According to r2SCAN with spin–orbit coupling, holes in cubic bismuth silicon oxide (Bi12SiO20) [I23] has a thermoelectric power at 300 K and a carrier density of 1e+18 cm⁻³ of 634 μV/K, a thermoelectric power at 300 K and a carrier density of 1e+19 cm⁻³ of 436 μV/K, a thermoelectric power at 300 K and a carrier density of 1e+20 cm⁻³ of 243 μV/K and a thermoelectric power at 300 K and a carrier density of 1e+21 cm⁻³ of 84 μV/K.
According to HSE06 with spin–orbit coupling, holes in tetragonal CdP4Si2Zn [I-4] has a thermoelectric power at 300 K and a carrier density of 1e+18 cm⁻³ of 527 μV/K, a thermoelectric power at 300 K and a carrier density of 1e+19 cm⁻³ of 337 μV/K, a thermoelectric power at 300 K and a carrier density of 1e+20 cm⁻³ of 178 μV/K and a thermoelectric power at 300 K and a carrier density of 1e+21 cm⁻³ of 70 μV/K.
At the HSE06 with spin–orbit coupling level, n-type conduction in cubic BaMgO6SrTe [F-43m] shows a thermoelectric power at 300 K and a carrier density of 1e+18 cm⁻³ of -366 μV/K, a thermoelectric power at 300 K and a carrier density of 1e+19 cm⁻³ of -179 μV/K and a thermoelectric power at 300 K and a carrier density of 1e+20 cm⁻³ of -52 μV/K.
At the r2SCAN with spin–orbit coupling level, n-type conduction in rhombohedral silver bismuth sulfide (AgBiS2) [R-3m] (remark: The undoped crystal's own electrons and holes change the coefficient by 10 μV/K or more up to 10¹⁹ per cm³ at 600 K and up to 10²⁰ at 900 K, and the second set's often at heavier doping and lower temperature too. Those values, of which some even have their sign reversed, hang on the gap, and on giving electrons and holes the same relaxation time. r2SCAN usually makes a gap too narrow. HSE06 gives these bands a gap of 0.67 eV) shows a thermoelectric power at 300 K and a carrier density of 1e+18 cm⁻³ of -403 μV/K, a thermoelectric power at 300 K and a carrier density of 1e+19 cm⁻³ of -224 μV/K, a thermoelectric power at 300 K and a carrier density of 1e+20 cm⁻³ of -87 μV/K and a thermoelectric power at 300 K and a carrier density of 1e+21 cm⁻³ of -34 μV/K.
According to HSE06 with spin–orbit coupling, holes in TlScSe2 [R-3m] has a thermoelectric power at 300 K and a carrier density of 1e+18 cm⁻³ of 331 μV/K, a thermoelectric power at 300 K and a carrier density of 1e+19 cm⁻³ of 150 μV/K and a thermoelectric power at 300 K and a carrier density of 1e+20 cm⁻³ of 42 μV/K.
According to HSE06 with spin–orbit coupling, holes in strontiofluorite (strontium fluoride) has a thermoelectric power at 300 K and a carrier density of 1e+18 cm⁻³ of 850 μV/K, a thermoelectric power at 300 K and a carrier density of 1e+19 cm⁻³ of 652 μV/K, a thermoelectric power at 300 K and a carrier density of 1e+20 cm⁻³ of 455 μV/K and a thermoelectric power at 300 K and a carrier density of 1e+21 cm⁻³ of 267 μV/K.
At the HSE06 with spin–orbit coupling level, n-type conduction in monoclinic AlGaO3 [C2/m] shows a thermoelectric power at 300 K and a carrier density of 1e+18 cm⁻³ of -358 μV/K, a thermoelectric power at 300 K and a carrier density of 1e+19 cm⁻³ of -172 μV/K and a thermoelectric power at 300 K and a carrier density of 1e+20 cm⁻³ of -50 μV/K.
According to r2SCAN with spin–orbit coupling, n-type conduction in orthorhombic ordered Hg0.25Cd0.75S [Pmn21] has a thermoelectric power at 300 K and a carrier density of 1e+18 cm⁻³ of -239 μV/K, a thermoelectric power at 300 K and a carrier density of 1e+19 cm⁻³ of -86 μV/K and a thermoelectric power at 300 K and a carrier density of 1e+20 cm⁻³ of -24 μV/K.
According to HSE06 with spin–orbit coupling, holes in trigonal AgCaF6La [P3] (remark: The holes are so heavy that they may hop rather than move in bands, which the calculation assumes) has a thermoelectric power at 300 K and a carrier density of 1e+18 cm⁻³ of 750 μV/K, a thermoelectric power at 300 K and a carrier density of 1e+19 cm⁻³ of 552 μV/K, a thermoelectric power at 300 K and a carrier density of 1e+20 cm⁻³ of 355 μV/K and a thermoelectric power at 300 K and a carrier density of 1e+21 cm⁻³ of 167 μV/K.
According to HSE06 with spin–orbit coupling, holes in orthorhombic Ba2InS5Sc [Cmc21] has a thermoelectric power at 300 K and a carrier density of 1e+18 cm⁻³ of 567 μV/K, a thermoelectric power at 300 K and a carrier density of 1e+19 cm⁻³ of 371 μV/K, a thermoelectric power at 300 K and a carrier density of 1e+20 cm⁻³ of 193 μV/K and a thermoelectric power at 300 K and a carrier density of 1e+21 cm⁻³ of 68 μV/K.
According to r2SCAN with spin–orbit coupling, holes in monoclinic AlO6ScY2 [P21/c] has a thermoelectric power at 300 K and a carrier density of 1e+18 cm⁻³ of 595 μV/K, a thermoelectric power at 300 K and a carrier density of 1e+19 cm⁻³ of 398 μV/K, a thermoelectric power at 300 K and a carrier density of 1e+20 cm⁻³ of 218 μV/K and a thermoelectric power at 300 K and a carrier density of 1e+21 cm⁻³ of 117 μV/K.
According to r2SCAN with spin–orbit coupling, holes in orthorhombic Al2O4Sn [Ama2] has a thermoelectric power at 300 K and a carrier density of 1e+18 cm⁻³ of 700 μV/K, a thermoelectric power at 300 K and a carrier density of 1e+19 cm⁻³ of 502 μV/K, a thermoelectric power at 300 K and a carrier density of 1e+20 cm⁻³ of 307 μV/K and a thermoelectric power at 300 K and a carrier density of 1e+21 cm⁻³ of 133 μV/K.